First-principles data

L12 Rh3Sc
functional: AM05
cell volume: 57.80 Å³
number of atoms in the cell: 4

HHfITe in R3m
functional: r2SCAN+D3(BJ)
cell volume (hexagonal axes, Z = 3): 271.8 Å³
volume per atom: 22.65 Å³

Br3I3Na in P1
functional: r2SCAN+rVV10
cell volume: 489.7 Å³
number of formula units Z: 2

AgF6Tl in P4/mnc
functional: DFT-r2SCAN
cell volume (Z = 4): 436.5 Å³

LiFeO2 in P63mc
functional: DFT-PBE
remark: not the ground state
cell volume (8 atoms): 75.08 Å³
volume per atom: 9.386 Å³

AlCuNb2Zn2 in C2/m
functional: DFT-PBEsol
cell volume (12 atoms): 172.2 Å³

Eu3NPb in Pm-3m
functional: r2SCAN+rVV10
cell volume: 126.2 Å³
number of atoms in the cell: 5
volume per atom: 25.23 Å³

Na4O5U in I4/m
functional: SevenNet-0 (machine-learned potential)
cell volume (Z = 2): 275.8 Å³
volume per atom: 13.79 Å³

BrPtTe2 in C2/m
functional: r2SCAN+rVV10
cell volume (Z = 4): 441.1 Å³

HfAuMg2 in F-43m
functional: DFT (LDA)
cell volume: 290.9 Å³
number of atoms in the cell: 16

AgPd2Pt in P4/mmm
functional: optB88-vdW
cell volume: 64.21 Å³
number of atoms in the cell: 4

MoPt3Pd3 in P63/m
functional: DFT-PBEsol
cell volume: 206.6 Å³
number of atoms in the cell: 14

Sc5Si3 in P63/mcm
functional: RPBE
cell volume (16 atoms): 322.9 Å³

pyrite-type silicon diphosphide in Pa-3
functional: rev-vdW-DF2
cell volume (Z = 4): 190.6 Å³

Ag3Al in Fm-3m
functional: AM05
cell volume: 262.5 Å³
number of formula units Z: 4

CaPb2Te3 in I4/mmm
functional: SevenNet-l3i5 (machine-learned potential)
cell volume (12 atoms): 417.8 Å³

delta-yttrium sesquisulfide in P21/m
functional: vdW-DF-cx
cell volume: 696.0 Å³
number of formula units Z: 6
volume per atom: 23.20 Å³

TaNbCN in P4/mmm
functional: LAK
cell volume: 45.25 Å³
number of formula units Z: 1
volume per atom: 11.31 Å³

Ca2SiZn in Amm2
functional: DFT-r2SCAN
cell volume (8 atoms): 201.5 Å³

AgGeInS4 in I-4
functional: r2SCAN+rVV10
cell volume (Z = 2): 319.9 Å³

fluorite-type copper dialuminide in Fm-3m
functional: DFT-PBE
cell volume: 193.7 Å³
number of atoms in the cell: 12

Ga2GeNi3 in P6/mmm
functional: DFT-r2SCAN
cell volume (Z = 1): 83.16 Å³
volume per atom: 13.86 Å³

SnSe in P63/mmc
functional: DFT-r2SCAN
cell volume: 110.9 Å³
number of formula units Z: 2

CaRh3Sn2 in P6mm
functional: PET-OMat-S (machine-learned potential)
cell volume: 123.0 Å³
number of atoms in the cell: 6
volume per atom: 20.51 Å³

Ag3Co5 in Cmmm
functional: DFT-PBEsol
cell volume (Z = 2): 204.4 Å³

CuSnBi in P63mc
functional: DFT-HSE06
cell volume (6 atoms): 150.0 Å³
volume per atom: 25.00 Å³

Ga3Rh2Ru in P4/mmm
functional: optB88-vdW
cell volume (Z = 1): 84.75 Å³

Bi2Hf3P2Ta in P3m1
functional: r2SCAN+SOC
cell volume (Z = 1): 165.6 Å³

CdHg2S3TeZn in Cm
functional: Stillinger-Weber (force field)
cell volume (16 atoms): 410.1 Å³

Cu27O28PdSr13Y in P1
functional: B3LYP
cell volume: 1102 Å³
number of formula units Z: 1
volume per atom: 15.75 Å³

BaLa2O6Sn in R3
functional: SCAN+rVV10
cell volume (hexagonal axes): 500.0 Å³
number of formula units Z: 3

Ag4RuTi3 in P4/mmm
functional: r2SCAN+D3(BJ)-ATM
cell volume (Z = 1): 128.7 Å³